Computed values

| Compound | Symmetry | Method | Remark | Result |
|---|---|---|---|---|
| AuPd$_{2}$Y$_{3}$ | P2$_{1}$/m | r2SCAN meta-GGA | - | mean Bader charge on yttrium atoms 1.67 e; mean Bader charge on palladium atoms -1.63 e; mean Bader charge on gold atoms -1.76 e |
| GaRhMgSc | F$\bar{4}$3m | r2SCAN meta-GGA | - | plasma frequency 6.05 eV; r.m.s. Fermi speed 7.03 ×10⁵ m/s; ρ·λ 9.55 ×10⁻¹⁶ Ω m² |
| Au$_{2}$CaGeSe$_{4}$ | I222 | r²SCAN with spin–orbit coupling | The undoped crystal's own electrons and holes change the coefficient by 10 μV/K or more up to 10¹⁸ per cm³ at 900 K, and the second set's often at heavier doping and lower temperature too. Those values hang on the gap, and on giving electrons and holes the same relaxation time. r2SCAN usually makes a gap too narrow. HSE06 gives these bands a gap of 1.52 eV | undoped Seebeck coefficient at 600 K in the density-of-states scattering model -162 uV/K; undoped Seebeck coefficient at 900 K in the density-of-states scattering model -61 uV/K |
| Ir$_{2}$NiSc$_{4}$ | R$\bar{3}$m | r2SCAN meta-GGA | - | stiffness matrix element C$_{11}$ 192 GPa; stiffness matrix element C$_{12}$ 92.2 GPa; stiffness matrix element C$_{13}$ 97.7 GPa; stiffness matrix element C$_{33}$ 175 GPa; stiffness matrix element C$_{44}$ 61.1 GPa; stiffness matrix element C$_{14}$ 15.3 GPa |